Computed values

scandium orthoaluminate in R3m / LDA / volume of the unit cell (hexagonal axes, Z = 3): 161.1 Å³ / volume per atom: 10.74 Å³
calcium indium telluride CaIn2Te4 in Cccm / PBEsol / cell volume: 921.7 Å³ / number of formula units Z: 4
magnesium copper silicide MgCuSi in P4/nmm / r2SCAN / unit cell volume: 94.02 Å³ / number of formula units Z: 2
intermetallic MgLaNi2Bi2 in P-3m1 / TM / unit cell volume: 126.0 Å³ / number of formula units Z: 1 / volume per atom: 21.00 Å³
HfGeSi4N8 in Pm / PBEsol / conventional cell volume (14 atoms): 163.7 Å³
strontium palladium germanide SrPd2Ge2 in I4/mmm / PBEsol / cell volume V: 194.4 Å³ / number of formula units Z: 2
S3Se5W4 in P3m1 / GFN1-xTB (tight binding) / volume of the unit cell: 217.3 Å³ / number of atoms in the cell: 12
intermetallic MoNi2Al in P4/mmm / PBEsol / unit-cell volume: 48.63 Å³ / number of formula units Z: 1 / volume per atom: 12.16 Å³
Ag16Al7B8O32Sb in I-4 / HSE06 / unit cell volume: 1428 Å³ / number of atoms in the cell: 128 / volume per atom: 11.16 Å³
Pd2InGe in Pmn21 / r2SCAN / volume of the unit cell: 140.7 Å³ / number of atoms in the cell: 8
PdSTe in P212121 / r²SCAN+rVV10 / unit cell volume: 275.2 Å³ / number of formula units Z: 4
Na3As-type trirubidium antimonide / PBEsol / cell volume (Z = 2): 380.5 Å³
GeO4Si in Cmmm / PET-OMat-S (machine-learned potential) / cell volume V: 106.4 Å³ / number of atoms in the cell: 12
copper tantalum telluride in P-43m / r2SCAN / unit cell volume (Z = 1): 212.0 Å³
Co3Pt7 in C2/m / r2SCAN / cell volume V: 285.0 Å³ / number of formula units Z: 2
NbTi3Si4 in Pm / optB88-vdW / unit-cell volume (8 atoms): 121.0 Å³